- triclinic NiZnP₂O₇ (P1̄): r2SCAN+U Neel temperature 4.3 K, mean field temperature 9.2 K, Curie Weiss temperature -9.2 K, magnon bandwidth 2.4 meV, fastest magnon speed 1.5 km/s, slowest magnon speed 0.39 km/s
- orthorhombic MgLa₂S₄ (Pnma), at 600 K: r2SCAN+rVV10 median free path (heat carriers) 20 nm, median speed (heat carriers) 2.0 km/s, median lifetime (heat carriers) 9.7 ps
- orthorhombic AlIn₄PAs₄ (Imm2), at 3 GPa: r2SCAN lowest optical phonon at the zone centre (negative if imaginary) 44.50 cm⁻¹
- tetragonal protactinium pentafluoride (I4/m): r2SCAN+rVV10 energy above hull 63 meV/atom, cohesive energy 5.86 eV/atom, density 6.00 g/cm³, formation energy with spin-orbit coupling -4.001 eV/atom [experiment: PaF5 (tetragonal, I-42d): density = 6.28 g/cm³]
- tetragonal WSi₂(110)/ZrSi2-type HfGe₂(010): r2SCAN+rVV10 work of separation 3.38 J/m², shortest distance across 2.60 Å, contact potential 0.46 eV
- monoclinic NiP₂O₇ (P2₁), at 300 K: r2SCAN+U lattice thermal conductivity 4.7 W/(m K), isotopically pure lattice thermal conductivity 4.7 W/(m K), lattice thermal conductivity in 100 nm grains 3.6 W/(m K), lattice thermal diffusivity 2.1 mm²/s, isochoric heat capacity 2.26 MJ/(m³ K), heat capacity weighted anharmonic linewidth percent of frequency 1.5
- orthorhombic Al₃Ac₂Si (Pmm2): r2SCAN field gradient Vzz (Si) -1.14 ×10²¹ V/m², field gradient's asymmetry (Si) 0.83
- Ti3VRh2 (P4/mmm): r2SCAN+SOC orbital moments (spins along [1 −1 0], V) -0.013 μB
- trigonal La₃Te₂S (P3̄m1): r2SCAN+rVV10 states at Fermi level with spin-orbit coupling 0.66 per eV per atom
- L12 Pt3Ni (Pm-3m), +4.5% shear strain between [110] and [001]: PBEsol lowest optical phonon at the zone centre (negative if imaginary) 115.6 cm⁻¹
- Li6NBr3 (Ibca), interstitial Br: r2SCAN with HSE06 band edges zero phonon line (electron capture at charge 0) 2.27 eV, relaxation energy (electron capture at charge 0) 2.14 eV
- K4Mg3MnF12 (Im-3m): r2SCAN+U formation energy -3.45 eV/atom
- YIn/GaN(0001): r2SCAN with HSE06 band edges (remark: this method failed its lab check) electron barrier 1.07 eV, hole barrier 2.08 eV
- P42/mmc PtS(112) on R-3m CaGa2As2(10-14): r2SCAN+rVV10 work of separation 1.73 J/m², shortest distance across 2.40 Å, interface dipole 1.44 eV
- MoTe2 (P-6m2), Sb on Te's site, site 2h at 1/3 2/3 0.08, in the growth that favours it most: r2SCAN+rVV10 with HSE06 band edges (remark: further charges may be stable) formation energy with Fermi level in mid gap 0.65 eV
- TiSi2C3 (I-4m2), +1.5% uniaxial strain along [001]: HSE06 calculated smallest direct gap 1.703 eV
- orthorhombic strontium peroxide (Pnma), free carriers (electrons): HSE06+SOC Seebeck coefficient at 900 K (doping 1e+18 per cm³) -706 μV/K, Seebeck coefficient at 900 K (doping 1e+19 per cm³) -508 μV/K, Seebeck coefficient at 900 K (doping 1e+20 per cm³) -312 μV/K, Seebeck coefficient at 900 K (doping 1e+21 per cm³) -131 μV/K
- Si3C (R3m), at 7.5 GPa: vdW-DF2 density of states within about 0.2 eV of the Fermi level 0.115 states/eV per atom
- orthorhombic PtPd₆Mg₅ (Immm): r2SCAN shear modulus 46.6 GPa, Young's modulus 124 GPa, Poisson ratio 0.33, density 8.54 g/cm³, hydrostatic bulk modulus 121 GPa, universal anisotropy index 1.6
- monoclinic PuRbO₃Cl (P2₁/m): r2SCAN magnetic moment 0.00 μB/atom
- aluminum nitride, Sc replacing Al paired with Mg replacing Al: HSE06 binding energy (positive if they attract) (Mg_Al(0) + Sc_Al(0) → Mg_Al–Sc_Al(0)) 0.03 eV, binding energy (positive if they attract) (Mg_Al(-1) + Sc_Al(0) → Mg_Al–Sc_Al(-1)) 0.01 eV
- tetragonal CuPbTl₂Cl₆ (I4mm): r2SCAN+rVV10 magnetic moment 0.00 μB/atom
- tetragonal GaPtTi₂ (P4/mmm): r2SCAN field gradient Vzz (Ti) -1.90 ×10²¹ V/m², field gradient's asymmetry (Ti) 0.00, quadrupole coupling size (Ti) 11.3 MHz, highest NQR line (Ti) 2.43 MHz, field gradient Vzz (Ga) -0.35 ×10²¹ V/m², field gradient's asymmetry (Ga) 0.00
- LaY2C6 (C2/m): G0W0 from r2SCAN lifetime of electrons at 2 eV by G0W0 6.1 fs, inelastic mean free path of electrons at 2 eV by G0W0 2.9 nm, inelastic mean free path of electrons at 5 eV by G0W0 0.8 nm, lifetime of holes at 2 eV by G0W0 3.1 fs, inelastic mean free path of holes at 2 eV by G0W0 2.1 nm